According to r2SCAN+rVV10 shifted to the HSE06 gap, SrMgSn2Se4 (space group P2/m) has a calculated absorption onset relative to the band gap of 0.66 eV, an E_onset (direct absorption, α = 10/μm) of 2.63 eV, an α_direct at λ = 589 nm of 4.8 per μm and an ideal solar cell efficiency for a 0.5 μm thick absorber with direct absorption only of 17.0 %.
According to r2SCAN+U+rVV10 shifted to the HSE06 gap, TlMoHBr6 (space group C2) has a calculated absorption onset relative to the band gap of 0.05 eV, an E_onset (direct absorption, α = 10/μm) of 1.73 eV and an ideal solar cell efficiency for a 0.5 μm thick absorber with direct absorption only of 22.8 %.
At the r2SCAN+U shifted to the HSE06 gap level, CuO15V6 (space group P1) shows a calculated absorption onset relative to the band gap of 0.00 eV, an E_onset (direct absorption, α = 10/μm) of 1.39 eV, an α_direct at λ = 589 nm of 9.4 per μm and an ideal solar cell efficiency for a 0.5 μm thick absorber with direct absorption only of 27.2 %.
At the r2SCAN shifted to the HSE06 gap with spin–orbit coupling level, Fr4PoS (space group P4/mmm) shows a calculated absorption onset relative to the band gap of 0.29 eV, an E_onset (direct absorption, α = 10/μm) of 2.69 eV, an α_direct at λ = 589 nm of 2.3 per μm and an ideal solar cell efficiency for a 0.5 μm thick absorber with direct absorption only of 24.0 %.